Formula	Space group	Functional	Isochoric heat capacity (50 K) [J/(mol K)]	Isochoric heat capacity (100 K) [J/(mol K)]	Isochoric heat capacity (200 K) [J/(mol K)]	Isochoric heat capacity (298 K) [J/(mol K)]	Isochoric heat capacity (600 K) [J/(mol K)]	Isochoric heat capacity (1000 K) [J/(mol K)]	measured
AgO	P21/c	DFT (r2SCAN)	13.0	22.6	35.4	41.6	47.4	49.0	heat capacity 44 J/(mol K) (298 K)
Cu3AsSe3S	#8	DFT (r2SCAN)	68.8	132.8	176.8	188.8	196.8	198.4	-
W3MoSe4S4	#156	r²SCAN+rVV10	49	133	230	264	290	296	-
SrAg2SnSeS3	P1	r²SCAN+rVV10	87.2	138.4	176.8	188.0	196.8	198.4	-
ordered Hg0.75Cd0.25Te	#31	r²SCAN+rVV10	29.8	42.4	47.8	49.0	49.6	49.8	-
MgMnCr4Se8	#216	DFT (r2SCAN)	84	204	298	325	343	347	-
ZnCrTeO6	#163	DFT (r2SCAN)	21.6	59.4	123.3	162.9	205.2	216.9	-
potassium hexafluoromanganate(IV) (K2MnF6)	#186	r²SCAN+U	54.0	106.2	162.0	188.1	213.3	220.5	-
Ca2RhZrO6	P21/c	DFT (r2SCAN)	22	80	161	199	234	244	-
Co4MnSe8	#216	DFT (r2SCAN)	78	192	280	303	318	322	-
palladium selenite (PdSeO3)	#11	r²SCAN+rVV10	18.5	41.5	74.0	93.5	114.5	121.0	-
nickel ditelluride (NiTe2)	#205	DFT (r2SCAN)	31.2	57.6	69.9	72.6	74.4	74.7	NiTe2 (P-3m1): heat capacity 75.9 J/(mol K) (298.15 K)